DFT results

OsPb2SrO6 (P2_1/c, no. 14), osmium-189 Mössbauer spectra by DFT-r2SCAN → Os isomer shift relative to a ¹⁸⁹Ir source -0.80 mm/s